DFT results

When a neutral titanium monovacancy (V_Ti) in orthorhombic TiRu3O8 [Immm] (Ti-rich growth conditions) is calculated with DFT-r2SCAN, the formation energy E_f is 9.7 eV.

We ran DFT-HSE06 on Si on N's site in Ba(N3)2 [P21/m] (site 2e at 0.35 0.25 0.89) and found that its E(3+/2+) - E_VBM is 1.29 eV, its E_CBM - E(3+/2+) is 3.80 eV, its E(2+/+) - E_VBM is 1.96 eV, its E_CBM - E(2+/+) is 3.13 eV, its E(+/0) - E_VBM is 2.02 eV and its E_CBM - E(+/0) is 3.08 eV.

When RbAgThS3 [Cmcm] is calculated with r2SCAN+rVV10, the electric field gradient Vzz at Th is -16.5 ×10²¹ V/m², the electric field gradient asymmetry η at the thorium nucleus is 0.73, the Th quadrupolar coupling magnitude is 1244 MHz and the highest zero-field quadrupole resonance frequency of the Th nuclei is 344 MHz.

We ran DFT-HSE06 on a cubic Ba2NiRhO6(111) slab [Fm-3m] (terminated by half a layer of Ni over BaO3, from the bulk band edges) and found that its surface electron affinity (EA) is 4.2 eV.